Computed values

With r2SCAN+U, we obtain for BaBe2CoF8 (C2/m) a convex hull distance ΔE_hull of 38 meV atom⁻¹ and a mass density of 3.74 g/cc.
With r2SCAN+rVV10, we obtain for CsRb₂K₂P₄ (C2/m) a convex hull distance ΔE_hull of 6 meV atom⁻¹, an atomisation energy per atom of 2.59 eV per atom and a mass density of 3.04 g/cc.